DFT results

formula  symmetry  functional  electrons per atom (filled shells, Au 5d)  band centre from the Fermi level (filled shells, Au 5d) [eV]  electrons per atom (filled shells, Sn 5s)  band centre from the Fermi level (filled shells, Sn 5s) [eV]  electrons per atom (filled shells, Sn 5p)  band centre from the Fermi level (filled shells, Sn 5p) [eV]
Sr₂AuSn  P4/mmm, #123  r²SCAN  9.9  -4.54  1.8  -6.86  3.5  -1.50